compound  symmetry  theory  result
monoclinic MnCsTe2  No. 12  r2SCAN+rVV10  effective hole mass along a direction tilted 20° from the c axis 0.34 mₑ; hole effective mass along [010] 1.2 mₑ; hole effective mass m_h* at 19° to the [101] axis 2.3 mₑ
monoclinic FrCOF3  No. 14  DFT (r2SCAN)  calculated lowest direct bandgap 6.47 eV; calculated E_g^SOC 6.35 eV; calculated direct gap E_g,dir with spin-orbit coupling included 6.40 eV